Simulation summary

compound  space group  method  result
tetragonal ZrGeO4  P4/nbm  rev-vdW-DF2  unit-cell volume (Z = 2) 125.3 Å³
monoclinic In3Al2GaP5Bi  Cm  HSEsol  unit-cell volume 578.4 Å³; number of formula units Z 2